DFT results

Within the study of adsorption in BEEF-vdW (on RPBE's structures), a (10-10)-oriented surface of NaBa3O (space group P6_3/mmc) (slab: large) is found to have a spread of the adsorption energy of H over BEEF-vdW's ensemble of 0.28 eV.